Calculated properties

compound  space group  theory  unit cell volume [Å³]  number of atoms in the cell
HgHI  #5  r²SCAN+rVV10  357.2  12